Simulation summary

With rev-vdW-DF2, we obtain for ordered HgI0.5Br0.5 (#107) a conventional cell volume of 267.0 Å³ and a number of atoms in the cell of 8.